[HSE06 with spin-orbit coupling where it matters, averaged at 300 K, over all directions] monoclinic ordered Ge0.75Si0.25S2 (C2), carriers: holes: HSE06 mean hole effective mass mh* = 1.11 m₀